- rhombohedral Sn2CGe [R3m]: DFT (PBE) conventional cell volume (hexagonal axes, 12 atoms) 272.8 Å³
- monoclinic Hf2Zr3N4 [C2/m]: DFT (r2SCAN) conventional cell volume 238.0 Å³, number of atoms in the cell 18
- SnMo2Se8 [P-3m1]: rVV10 conventional cell volume (11 atoms) 326.7 Å³, volume per atom 29.70 Å³
- orthorhombic Cd2GeSe4 [Aem2]: DFT (r2SCAN) conventional cell volume 764.6 Å³, number of formula units Z 4
- SrLa2Hf3O9 [P-3m1]: DFT (PBEsol) conventional cell volume (15 atoms) 206.2 Å³, volume per atom 13.75 Å³
- trigonal VSb2Se6 [P-31m]: r²SCAN+rVV10 conventional cell volume (Z = 1) 226.1 Å³
- tetragonal MgCdZn2Te4 [I-4]: r²SCAN+rVV10 conventional cell volume 494.7 Å³, number of formula units Z 2, volume per atom 30.92 Å³
- monoclinic Hf8C3N4 [C2/m]: DFT (r2SCAN) conventional cell volume (Z = 2) 382.2 Å³, volume per atom 12.74 Å³